First-principles data

ordered In$_{0.75}$Ga$_{0.25}$S (R3m), bands: hse06, direction: fastest, kelvin: 300, field: 100, length: 50
functional: ensemble Monte Carlo (on r2SCAN's valleys corrected by HSE06)
electron mobility parallel to the electric field (Monte Carlo): 480 cm²/Vs

c-boron arsenide, bands: hse06, direction: fastest, kelvin: 300, field: 100, length: 50
functional: ensemble Monte Carlo (on r2SCAN's valleys corrected by HSE06)
remark: with couplings borrowed from higher states
electron mobility parallel to the electric field (Monte Carlo): 1000 cm²/Vs